- tin lead silicide (Sn₂PbSi) [P6̄m2]: r²SCAN D_calc 6.042 g/cm^3, mean nearest-neighbour distance 2.691 Å, lattice parameter a 4.483 Å, cell length c 14.93 Å, average distance from the Pb site to its 4 nearest neighbors 2.856 Å
- YMn3Si2 [P6/mmm]: r²SCAN closest Mn–Si contact distance 2.45 Å, closest Y–Si contact distance 3.11 Å